Calculated properties

r²SCAN run on Co2Ni (Immm) finished: volume = 10.6 Å³ per atom
optB88-vdW run on HgPSeS2 (C2/m) finished: volume = 24.4 Å³ per atom
r2SCAN+rVV10 run on Pt2GaSe3 (P-3m1) finished: unscreened plasma energy of free electrons = 2.49 eV, least unscreened plasma energy over polarisations = 2.33 eV, lowest plasmon = 20.66 eV, sunlight absorbed by an opaque piece = 46 %, daylight through a 10 nm film = 22 %, width of hyperbolic range = 0.00 eV
r2SCAN+D3(BJ) run on vanadium disulfide (Cmcm) finished: lattice constant a = 3.171 Å, lattice constant b = 5.492 Å, lattice constant c = 11.92 Å, density = 3.682 g/cm³, mean distance to the nearest neighbour = 2.351 Å, mean distance from V to its 6 nearest neighbours = 2.351 Å
r²SCAN run on Fe7Rh (Im-3m), (111) surface finished: surface energy = 2.66 J/m²
HSE06 with spin–orbit coupling run on zinc iodate (P21), electrons finished: highest power factor over relaxation time (300 K) = 16 ×10¹⁰ W/(m K² s), highest power factor over relaxation time (600 K) = 27 ×10¹⁰ W/(m K² s), highest power factor over relaxation time (900 K) = 33 ×10¹⁰ W/(m K² s)
GGA-PBEsol run on wurtzite-derived zinc silicon nitride, Sb(Zn) defect, 1/8 substitution finished: substitution energy = 5.11 eV
HSE03 run on MgScTiCSn (Pmmm) finished: bulk modulus = 113 GPa
PET-OMat-S (machine-learned potential) run on KCoTe2 (R3m) finished: energy of formation = -0.42 eV per atom
HSE run on BaMg2O3 (Immm) finished: computed least direct gap = 4.93 eV, density = 4.92 g/cm³, energy above competing phases = 47 meV/atom
PET-OMat-S (machine-learned potential) run on NdCuP2 (I-4m2) finished: lowest optical phonon at the zone centre (negative if imaginary) = 94.83 cm⁻¹
r²SCAN run on MoMnAs (P4/nmm), -3% uniaxial strain along [100] finished: density of states within about 0.4 eV of the Fermi level = 0.558 states/eV per atom, largest spin moment on one atom = 3.557 μB
r²SCAN run on La2Cu2GeSi (P-6m2) finished: mean Bader charge (La) = 1.56 e, mean Bader charge (Cu) = -0.44 e, mean Bader charge (Ge) = -1.14 e, mean Bader charge (Si) = -1.10 e
r²SCAN run on Y(SeO3)F (P21/c) finished: electron Frohlich coupling = 4.18, electron polaron binding = 245 meV, electron polaron mass = 5.2 m_e, hole Frohlich coupling = 6.17, mean longitudinal polar phonon = 55 meV
r²SCAN run on La2ZrS5 (Pnma) finished: rms displacement along one axis at 0 K (La) = 0.036 Å, rms displacement along one axis at 0 K (Zr) = 0.038 Å, rms displacement along one axis at 0 K (S) = 0.051 Å
r2SCAN+rVV10 run on LiSrBi (Pnma), (100) surface, ending in half a plane of Sr over Li, Bi, Bi, Li, 2 Sr and Li finished: empty surface states below conduction bottom = 0.60 eV, tensile surface stress averaged over directions = 0.1 N/m